Calculated properties

crystal & space group & case & theory & result & measured \\
\hline
Y-Mg-Pt compound Y₃Mg₂Pt₃ & P6₃/mcm, #193 & - & r²SCAN & E_above_hull 39 meV atom⁻¹; atomisation energy per atom 5.16 eV/atom; total density of states (TDOS) at EF 0.67 per eV per atom; bare electronic specific heat coefficient γ 12.56 mJ/(mol K²); D_calc 8.61 g cm⁻³; formation energy per atom including spin-orbit coupling -1.038 eV/atom & - \\
Ti₂CSi MAX phase & - & +1.5% biaxial strain in the (0001) plane & PBEsol+DMFT & Sommerfeld coefficient γ 5.324 mJ/(mol K²) & - \\
Tm-Cd compound TmCd₃ & Cmcm, #63 & - & r²SCAN & E_above_hull 0.0 meV atom⁻¹; total density of states (TDOS) at EF 0.40 per eV per atom; bare electronic specific heat coefficient γ 3.76 mJ/(mol K²); D_calc 9.28 g cm⁻³ & - \\
ordered InSb₀.₅As₀.₅ & P-4m2, #115 & - & r2SCAN+rVV10 & average atomic volume at room temperature 31.49 Å³ per atom; theoretical density at a temperature of 300 K 5.62 g cm⁻³; bulk modulus K0 in the static approximation 52 GPa; bulk modulus B at 0 K 51 GPa; bulk modulus B at room temperature 51 GPa; isobaric heat capacity at room temperature 48.0 J/(mol K) & - \\
AlTi₄N₃ (aluminum titanium nitride) & P6₃/mmc, #194 & - & r²SCAN & vibrational entropy at 50 K 1.6 J/(mol K); vibrational entropy at 100 K 17.6 J/(mol K); vibrational entropy at 200 K 71.2 J/(mol K); vibrational entropy at 298 K 123.2 J/(mol K); vibrational entropy at 600 K 241.6 J/(mol K); vibrational entropy at 1000 K 338.4 J/(mol K) & - \\
ordered Mg₀.₅Zn₁.₅Rh & P2₁/m, #11 & (010) facet, 6.0 Å film & PBEsol+DMFT & Sommerfeld coefficient γ 3.393 mJ/(mol K²) & - \\
SrNiC₂ (strontium nickel carbide) & Amm2, #38 & - & r²SCAN & isochoric molar heat capacity at 50 K 13.6 J/(mol K); isochoric molar heat capacity at 100 K 36.8 J/(mol K); isochoric molar heat capacity at 200 K 63.6 J/(mol K); isochoric molar heat capacity at 298 K 76.4 J/(mol K); isochoric molar heat capacity at 600 K 90.0 J/(mol K); isochoric molar heat capacity at 1000 K 95.6 J/(mol K) & - \\
Ca-Ag-Al compound CaAg₈Al₄ & I4/mmm, #139 & - & r²SCAN & E_above_hull 0.0 meV atom⁻¹; atomisation energy per atom 3.22 eV/atom; total density of states (TDOS) at EF 0.26 per eV per atom; bare electronic specific heat coefficient γ 7.9 mJ/(mol K²); D_calc 7.28 g cm⁻³ & - \\
Ni2TaSn & P63/mmc & - & r²SCAN & E_above_hull 56 meV atom⁻¹; atomisation energy per atom 5.35 eV/atom; total density of states (TDOS) at EF 0.60 per eV per atom; bare electronic specific heat coefficient γ 5.60 mJ/(mol K²); D_calc 11.75 g cm⁻³; formation energy per atom including spin-orbit coupling -0.214 eV/atom & - \\
CaGaGe & Pnma & - & r²SCAN & E_above_hull 81 meV atom⁻¹; atomisation energy per atom 3.47 eV/atom; total density of states (TDOS) at EF 0.27 per eV per atom; bare electronic specific heat coefficient γ 1.92 mJ/(mol K²); D_calc 4.67 g cm⁻³ & - \\
Cu₆In₂N (copper indium nitride) & Fm-3m, #225 & - & r²SCAN & lowest optical phonon frequency at Γ (imaginary shown as negative) 51.43 cm^-1; orientation-averaged linear thermal expansion coefficient αL(300 K) 18.19 10⁻⁶/K; Grüneisen parameter at room temperature 2.315; heat capacity Cp at room temperature 223.56 J/(mol K); entropy at 298.15 K 352.35 J/(mol K) & - \\
Nb-Co compound NbCo₃ & R-3m, #166 & (0001) facet, 8.2 Å film & PBEsol+DMFT & Sommerfeld coefficient γ 28.836 mJ/(mol K²) & - \\
La2Ir4AuAs3 & P-4m2 & - & r²SCAN & E_above_hull 103 meV atom⁻¹; atomisation energy per atom 5.57 eV/atom; total density of states (TDOS) at EF 0.30 per eV per atom; bare electronic specific heat coefficient γ 7.1 mJ/(mol K²); D_calc 12.81 g cm⁻³; formation energy per atom including spin-orbit coupling -0.716 eV/atom & - \\
Pd2Pt5Cu2 & C2/m & - & r²SCAN & E_above_hull 38 meV atom⁻¹; atomisation energy per atom 5.01 eV/atom; total density of states (TDOS) at EF 1.23 per eV per atom; bare electronic specific heat coefficient γ 26.10 mJ/(mol K²); D_calc 16.82 g cm⁻³; formation energy per atom including spin-orbit coupling -0.081 eV/atom & - \\
CaLi₂GeO₄ & I-42m, #121 & - & r²SCAN & isochoric molar heat capacity at 50 K 15.2 J/(mol K); isochoric molar heat capacity at 100 K 50.4 J/(mol K); isochoric molar heat capacity at 200 K 111.2 J/(mol K); isochoric molar heat capacity at 298 K 146.4 J/(mol K); isochoric molar heat capacity at 600 K 182.4 J/(mol K); isochoric molar heat capacity at 1000 K 192.8 J/(mol K) & - \\
Fe₂IrSi (iron iridium silicide) & F-43m, #216 & - & r2SCAN, harmonic & ratio of the frequencies just above and just below the lowest phonon gap in r2SCAN (1 for a gapless spectrum) 1.33; r2SCAN zero-point vibrational energy 40.7 meV atom⁻¹; r²SCAN-calculated S_vib at 298 K 107.6 J/(mol K) & - \\
V₆N (vanadium nitride) & P-31m, #162 & - & PBEsol+DMFT & Sommerfeld coefficient γ 30.205 mJ/(mol K²) & - \\
Co₂NiCuN (cobalt nickel copper nitride) & P4/mmm, #123 & - & r²SCAN & E_above_hull 68 meV atom⁻¹; atomisation energy per atom 4.51 eV/atom; total density of states (TDOS) at EF 0.63 per eV per atom; bare electronic specific heat coefficient γ 7.35 mJ/(mol K²); D_calc 8.19 g cm⁻³ & - \\
ZnIn₂SnO₆ (zinc indium tin oxide) & R3, #146 & - & r2SCAN, harmonic & r²SCAN-calculated S_vib at 298 K 204 J/(mol K); max. phonon frequency at q = 0 (r2SCAN, without NAC) 635 cm^-1; r2SCAN imaginary soft-mode frequency (most negative value, 0 if none) 0 cm^-1; r2SCAN wavenumber of the lowest Γ-point optical phonon (negative when imaginary) 113 cm^-1; ⟨ωph⟩ (r2SCAN) 334 cm^-1; r2SCAN zero-point vibrational energy 62.1 meV atom⁻¹ & - \\
MnAs₂O₄ & P4₂/mbc, #135 & - & r2SCAN+U & isochoric molar heat capacity at 50 K 29.4 J/(mol K); isochoric molar heat capacity at 100 K 65.8 J/(mol K); isochoric molar heat capacity at 200 K 113.4 J/(mol K); isochoric molar heat capacity at 298 K 137.9 J/(mol K); isochoric molar heat capacity at 600 K 163.1 J/(mol K); isochoric molar heat capacity at 1000 K 170.1 J/(mol K) & - \\
Ti4C & Pm-3m & - & PBEsol+DMFT & Sommerfeld coefficient γ 29.520 mJ/(mol K²) & - \\
Cu-Ga-Al compound CuGa₂Al & P2₁/m, #11 & - & r²SCAN & E_above_hull 127 meV atom⁻¹; atomisation energy per atom 3.29 eV/atom; total density of states (TDOS) at EF 0.27 per eV per atom; bare electronic specific heat coefficient γ 2.56 mJ/(mol K²); D_calc 6.10 g cm⁻³ & - \\
La3YBi2 & P-4m2 & - & r2SCAN+rVV10 & E_above_hull 44 meV atom⁻¹; atomisation energy per atom 4.54 eV/atom; total density of states (TDOS) at EF 0.76 per eV per atom; bare electronic specific heat coefficient γ 10.74 mJ/(mol K²); D_calc 7.62 g cm⁻³; formation energy per atom including spin-orbit coupling -0.836 eV/atom & - \\
BaPtH₄ (barium platinum hydride) & Immm, #71 & - & r²SCAN & vibrational entropy at 50 K 23.4 J/(mol K); vibrational entropy at 100 K 52.2 J/(mol K); vibrational entropy at 200 K 89.4 J/(mol K); vibrational entropy at 298 K 117.0 J/(mol K); vibrational entropy at 600 K 181.8 J/(mol K); vibrational entropy at 1000 K 243.0 J/(mol K) & - \\
Sc-Pd-Ga compound ScPd₁₄Ga & P4/mmm, #123 & - & r²SCAN & E_above_hull 28 meV atom⁻¹; atomisation energy per atom 4.36 eV/atom; total density of states (TDOS) at EF 0.95 per eV per atom; bare electronic specific heat coefficient γ 35.7 mJ/(mol K²); D_calc 11.07 g cm⁻³ & - \\
LaUPu2O8 & Pmmm & - & r²SCAN & E_above_hull 30 meV atom⁻¹; atomisation energy per atom 6.85 eV/atom; total density of states (TDOS) at EF 0.45 per eV per atom; bare electronic specific heat coefficient γ 12.8 mJ/(mol K²); D_calc 10.13 g cm⁻³; formation energy per atom including spin-orbit coupling -3.657 eV/atom & - \\
W-Ti-Pt compound WTi₂Pt & P4/mmm, #123 & - & GGA-PBEsol & lowest optical phonon frequency at Γ (imaginary shown as negative) 133.9 cm^-1; orientation-averaged linear thermal expansion coefficient αL(300 K) 7.365 10⁻⁶/K; Grüneisen parameter at room temperature 1.854; heat capacity Cp at room temperature 95.84 J/(mol K); entropy at 298.15 K 128.40 J/(mol K) & - \\
Co-Cu-Al compound CoCu₅Al & I4mm, #107 & - & PBEsol+DMFT & Sommerfeld coefficient γ 44.912 mJ/(mol K²) & - \\
Pd2Se3 & C2/m & - & r²SCAN & E_above_hull 111 meV atom⁻¹; atomisation energy per atom 3.40 eV/atom; total density of states (TDOS) at EF 0.34 per eV per atom; bare electronic specific heat coefficient γ 3.95 mJ/(mol K²); D_calc 7.11 g cm⁻³ & - \\
Ni-Cu-Zn compound Ni₅Cu₆Zn & Cmmm, #65 & - & r²SCAN & E_above_hull 88 meV atom⁻¹; atomisation energy per atom 3.96 eV/atom; total density of states (TDOS) at EF 0.37 per eV per atom; bare electronic specific heat coefficient γ 10.6 mJ/(mol K²); D_calc 9.23 g cm⁻³ & - \\
Cr-Mn-Co compound CrMn₂Co & Fm-3m, #225 & - & r²SCAN & E_above_hull 2 meV atom⁻¹; atomisation energy per atom 3.84 eV/atom; total density of states (TDOS) at EF 0.35 per eV per atom; bare electronic specific heat coefficient γ 3.28 mJ/(mol K²); D_calc 7.22 g cm⁻³ & - \\
NiWO4 & P2/c & - & r2SCAN+U & vibrational entropy at 50 K 5.4 J/(mol K); vibrational entropy at 100 K 23.4 J/(mol K); vibrational entropy at 200 K 67.2 J/(mol K); vibrational entropy at 298 K 106.2 J/(mol K); vibrational entropy at 600 K 193.8 J/(mol K); vibrational entropy at 1000 K 265.8 J/(mol K) & standard entropy 28.2 cal/(mol K) (298 K) \\